{"compound": "Rb3Pb2NiF9", "space_group": "P-3m1", "method": "HSE06", "calculated energy band gap [eV]": 5.12}
{"compound": "Mg2Al2S3Te2", "space_group": "P-3m1", "method": "sX-LDA", "calculated energy band gap [eV]": 2.62}
{"compound": "ZnBe2S3", "space_group": "Fdd2, #43", "method": "r2SCAN+rVV10", "calculated energy band gap [eV]": 3.49}
{"compound": "Li23(O2)24", "space_group": "C2/m, #12", "method": "r2SCAN", "calculated energy band gap [eV]": 0.00}
{"compound": "V5Mo3", "space_group": "P4/mmm, #123", "system": "(110) facet, 8.5 Å film", "method": "HISS", "calculated energy band gap [eV]": 0.00}
{"compound": "Ca2NiCoO6", "space_group": "I4/m", "method": "HSE06", "calculated energy band gap [eV]": 0.00}
{"compound": "Mg2AlNO2", "space_group": "Cmc21, #36", "method": "r2SCAN+D3(BJ)", "calculated energy band gap [eV]": 3.57}
{"compound": "ordered Cs0.5Li0.5Si", "space_group": "Fd-3m, #227", "method": "r2SCAN", "calculated energy band gap [eV]": 0.89}
{"compound": "Be4HfN4", "space_group": "I4/m, #87", "method": "HSE06", "calculated energy band gap [eV]": 0.97}
{"compound": "C13H12Cl2FeN3O3", "space_group": "P-1, #2", "method": "HSE06", "calculated energy band gap [eV]": 3.31}
{"compound": "half-Heusler ZrNiSn", "space_group": "F-43m", "method": "HSE06", "calculated energy band gap [eV]": 0.59, "experiment": "band gap = 0.66 eV (half-Heusler, single crystal, ARPES)"}
{"compound": "ZrPtSSe3", "space_group": "Pm, #6", "method": "rVV10", "remark": "doubtful: the gap is so narrow that the bands may be crossed or inverted", "calculated energy band gap [eV]": 0.07}
{"compound": "CaGe2O3", "space_group": "Pnma, #62", "method": "r2SCAN+rVV10", "calculated energy band gap [eV]": 2.37}
{"compound": "Cs3Sn2GeBr9", "space_group": "P-3m1, #164", "method": "HSE06", "calculated energy band gap [eV]": 0.75}
{"compound": "PbHf2ZrO7", "space_group": "P21/m, #11", "method": "PBEsol", "calculated energy band gap [eV]": 3.03}
{"compound": "HfZr2Ni4P4", "space_group": "Pm, #6", "method": "HSE06", "calculated energy band gap [eV]": 0.00}